Simulation summary

Within vdW-DF3-opt2, Ge2SbTe2 (space group R3m) is found to have a volume of the conventional unit cell (hexagonal axes, Z = 6) of 846.0 Å³.
Within r²SCAN, BaEuF4 (space group I41/amd) is found to have a unit-cell volume (Z = 4) of 431.8 Å³.
Bi2AlSe2BrCl4 (space group P-1) was studied in r2SCAN+rVV10, where its unit cell volume (Z = 2) equals 554.2 Å³.
Within PET-OMat-S (machine-learned potential), cubic CsSnI3 is found to have a unit cell volume (5 atoms) of 249.8 Å³.
Within r2SCAN+U, Ca3CoMnO6 (space group C2/c) is found to have a unit-cell volume (Z = 4) of 506.9 Å³.
Within r²SCAN, AuGa2 (space group Fm-3m) is found to have a cell volume V (12 atoms) of 227.2 Å³.
Ga2PAs (space group P3m1) was studied in PET-OMAD-S (machine-learned potential), where its unit cell volume equals 85.45 Å³, its number of atoms in the cell equals 4 and its volume per atom equals 21.36 Å³.
Within r2SCANh, ilmenite-type NaNbO3 is found to have a unit cell volume (hexagonal axes, Z = 6) of 381.6 Å³.
SrCu2O2 (space group I41/amd) was studied in GGA-PBEsol, where its unit cell volume equals 287.2 Å³, its number of formula units Z equals 4 and its volume per atom equals 14.36 Å³.
TaV5Ni2 (space group P-4m2) was studied in GGA-PBEsol, where its unit cell volume (8 atoms) equals 103.3 Å³.
MnCoPtAl (space group F-43m) was studied in MS0, where its cell volume V equals 209.1 Å³ and its number of formula units Z equals 4.
vacancy-ordered double perovskite Cs2SnCl6 (space group Fm-3m) was studied in GGA-PBEsol, where its conventional cell volume (36 atoms) equals 1112 Å³.
Ho3Mg2N4 (space group R-3m) was studied in r²SCAN, where its unit cell volume (hexagonal axes) equals 362.6 Å³ and its number of formula units Z equals 3.
Within PET-MAD-S 1.6 (machine-learned potential), LiCaMg2 (space group P4/mmm) is found to have a volume of the conventional unit cell (4 atoms) of 103.6 Å³ and a volume per atom of 25.91 Å³.
Within vdW-DF3-opt2, LaBeO (space group Cmcm) is found to have a cell volume V (Z = 4) of 181.3 Å³ and a volume per atom of 15.11 Å³.
In3Al2NSb4 (space group C2) was studied in r²SCAN, where its conventional cell volume (20 atoms) equals 545.3 Å³.
hcp La (space group P63/mmc) was studied in GGA-PBEsol, where its unit cell volume (2 atoms) equals 68.98 Å³.
Hf2Se3Te (space group P-3m1) was studied in PBE+D3(BJ), where its unit cell volume equals 302.7 Å³, its number of formula units Z equals 2 and its volume per atom equals 25.22 Å³.
Ga3Al2N4P (space group Cm) was studied in SevenNet-l3i5 (machine-learned potential), where its unit cell volume (20 atoms) equals 251.3 Å³.
LaMgZn2Al (space group I-4m2) was studied in r²SCAN, where its volume of the conventional unit cell equals 212.0 Å³ and its number of atoms in the cell equals 10.
Within r²SCAN, Ni2MnTeO6 (space group R3) is found to have a volume of the conventional unit cell (hexagonal axes, 30 atoms) of 323.1 Å³ and a volume per atom of 10.77 Å³.
Within r²SCAN, CH6B6As (space group P-3m1) is found to have a unit cell volume (28 atoms) of 273.3 Å³ and a volume per atom of 9.760 Å³.
InGa3AsN3 (space group Pm) was studied in r²SCAN, where its unit cell volume (Z = 1) equals 118.4 Å³ and its volume per atom equals 14.80 Å³.
ZnCdTe2 (space group R3m) was studied in GGA-PBEsol, where its unit cell volume (hexagonal axes) equals 382.1 Å³ and its number of formula units Z equals 3.